Ti3RuCu4 (space group P4/mmm) by r2SCAN+D3(BJ)-ATM → unit cell volume 106.5 Å³, number of atoms in the cell 8
La3Y2LuO9 (space group P3m1) by DFT-r2SCAN → unit cell volume 222.3 Å³, number of atoms in the cell 15
Cs4BiSbO5 (space group Cm) by DFT-PBEsol → unit cell volume (Z = 2) 595.5 Å³
CoCu3 (space group P4/mmm) by EAM (force field) → unit cell volume (4 atoms) 46.65 Å³
Sc2Fe2Al (space group Immm) by DFT-PBEsol → unit cell volume (Z = 2) 156.0 Å³, volume per atom 15.60 Å³
Al2AsP (space group Cm) by GFN1-xTB (tight binding) → unit cell volume 343.1 Å³, number of formula units Z 4, volume per atom 21.44 Å³
Cs2Ag2TiS4 (space group P42/mcm) by DFT-PBEsol → unit cell volume (18 atoms) 478.8 Å³
Nb3MoCo3Al (space group P-6m2) by DFT-PBEsol → unit cell volume (Z = 1) 113.3 Å³
ordered AlSe0.5S0.5 (space group P3m1) by r2SCAN+D3(BJ)-ATM → unit cell volume 187.5 Å³, number of atoms in the cell 8, volume per atom 23.44 Å³
m-hafnium oxide by PET-OMAD-S (machine-learned potential) → unit cell volume 135.9 Å³, number of atoms in the cell 12
Ba2ZrPbO6 (space group Fm-3m) by DFT-r2SCAN → unit cell volume (40 atoms) 610.4 Å³
calcium nitride hydride (Ca2NH) (space group P-3m1) by vdW-DF-C09 → unit cell volume 63.25 Å³, number of atoms in the cell 4, volume per atom 15.81 Å³